Simulation summary

r2SCAN+rVV10 predicts that RuIrO5 in P21/c has a unit cell volume (28 atoms) of 313.0 Å³ and a volume per atom of 11.18 Å³.
MACE-MPA-0 (machine-learned potential) gives MgLa2CoAu in P4/mmm a unit cell volume (5 atoms) of 132.6 Å³ and a volume per atom of 26.51 Å³.
r2SCAN gives Cu2Zn3 in Imma a unit cell volume of 272.4 Å³ and a number of formula units Z of 4.
PBEsol gives HfMnCoPt in Pmmm a unit cell volume (Z = 1) of 57.26 Å³.
r2SCAN+rVV10 gives orthorhombic ferrous disulfide a unit cell volume (6 atoms) of 80.16 Å³.
HISS predicts that CoMn in Pnma, no. 62 has a unit cell volume of 77.71 Å³ and a number of formula units Z of 4.
optB86b-vdW gives full-Heusler SnTiNi2 a unit cell volume (16 atoms) of 224.2 Å³.
HSE06+D3(BJ) predicts that zirconium(IV) molybdate in C2/m, no. 12 has a unit cell volume (22 atoms) of 329.9 Å³.
r2SCAN+rVV10 gives PdCs2Te2 in Pmmn, no. 59 a unit cell volume (10 atoms) of 373.2 Å³.
PET-MAD-S 1.6+D3(BJ) (machine-learned potential) predicts that Be2F3I in Cm, no. 8 has a unit cell volume (Z = 2) of 226.2 Å³.
BLYP predicts that C15 Pt2Nd has a unit cell volume of 503.0 Å³, a number of atoms in the cell of 24 and a volume per atom of 20.96 Å³.
PBEsol gives ZnAgP in F-43m, no. 216 a unit cell volume (Z = 4) of 205.9 Å³.
r2SCAN predicts that InTi2B2 in P-6m2, no. 187 has a unit cell volume of 64.50 Å³, a number of atoms in the cell of 5 and a volume per atom of 12.90 Å³.
r2SCAN gives SnCdCu2S2TeSe in P1, no. 1 a unit cell volume (Z = 1) of 192.7 Å³ and a volume per atom of 24.09 Å³.
LDA gives Ti4AlSn in P-6m2 a unit cell volume of 98.34 Å³ and a number of formula units Z of 1.
r2SCAN+rVV10 gives Th3P4-type Th3As4 a unit cell volume of 698.3 Å³ and a number of atoms in the cell of 28.
r2SCAN gives face-centered cubic wolfram a unit cell volume of 64.75 Å³ and a number of atoms in the cell of 4.
PBE gives yttrium manganate in R3, no. 146 (remark: not the ground state) a unit cell volume (hexagonal axes, Z = 6) of 351.7 Å³ and a volume per atom of 11.72 Å³.
PBE gives GeSi2 in C2/m, no. 12 a unit cell volume of 516.9 Å³ and a number of atoms in the cell of 24.
r2SCAN predicts that Al2RuCo2Te in P4/nmm, no. 129 has a unit cell volume (Z = 2) of 199.7 Å³ and a volume per atom of 16.64 Å³.
SOGGA11 predicts that ordered In0.6Al0.4P0.4Sb0.6 in R3m, no. 160 has a unit cell volume (hexagonal axes) of 863.8 Å³ and a number of atoms in the cell of 30.
r2SCAN gives ordered CdSnS0.5Te1.5 in P4mm, no. 99 a unit cell volume of 234.7 Å³ and a number of atoms in the cell of 8.
PBEsol+SOC gives Ag4Ge in P4/nbm, no. 125 a unit cell volume of 175.3 Å³ and a number of atoms in the cell of 10.
r2SCAN gives LaAuN2 in P2/m a unit cell volume (Z = 1) of 68.76 Å³.
SG4 gives Pd6MoMg in P4/mmm, no. 123 a unit cell volume of 117.6 Å³ and a number of atoms in the cell of 8.
HSE06+D3 gives Sm2O2Te in I4/mmm, no. 139 a unit cell volume of 194.7 Å³ and a number of atoms in the cell of 10.
PBE predicts that SnHfS4 in Pmma, no. 51 has a unit cell volume of 308.1 Å³, a number of atoms in the cell of 12 and a volume per atom of 25.68 Å³.
r2SCAN gives TaTlSe2 in P-6m2, no. 187 a unit cell volume (4 atoms) of 100.3 Å³.
PBE predicts that PTaO4 in Cmmm, no. 65 has a unit cell volume (12 atoms) of 135.5 Å³.
PET-OMat-S (machine-learned potential) gives Al2NP in P3m1, no. 156 a unit cell volume of 60.98 Å³, a number of atoms in the cell of 4 and a volume per atom of 15.24 Å³.
r2SCAN+rVV10 gives Mn2BaSb2 in I4/mmm, no. 139 a unit cell volume (Z = 2) of 275.6 Å³.
r2SCAN gives Zn3SrBa2O6 in C2, no. 5 a unit cell volume (Z = 2) of 389.0 Å³.